Calculated properties

Q: What does GW (G0W0@r2SCAN) give for Cu₂MgS₃SeSi (Cm)?
A: The Z(VBM) is 0.72 and the QP renormalization factor Z_CBM is 0.80.

Task: estimate the GW (G0W0@r2SCAN) result for ordered CuIn₀.₅Ga₀.₅TeSe (C2).
Answer: Z(VBM) 0.69 and QP renormalization factor Z_CBM 0.74

Task: estimate the GW (G0W0@r2SCAN) result for inverse trirutile O₆V₂W.
Answer: Z(VBM) 0.62 and QP renormalization factor Z_CBM 0.65